Calculated properties

r2SCAN meta-GGA predicts that TiCrBe4 in P-3m1 has a magnetic moment of 0.00 μB per formula unit.

r²SCAN+rVV10 gives AgTaS2 in P63/mmc a magnetic moment of 0.00 μB per formula unit.